When holes in Bi2(SO4)3 (space group R-3) is calculated with HSE06+SOC (remark: The holes are so heavy that they may hop rather than move in bands, which the calculation assumes), the Seebeck coefficient at 900 K (doping 1e+18 per cm³) is 838 μV/K, the Seebeck coefficient at 900 K (doping 1e+19 per cm³) is 640 μV/K, the Seebeck coefficient at 900 K (doping 1e+20 per cm³) is 441 μV/K and the Seebeck coefficient at 900 K (doping 1e+21 per cm³) is 241 μV/K.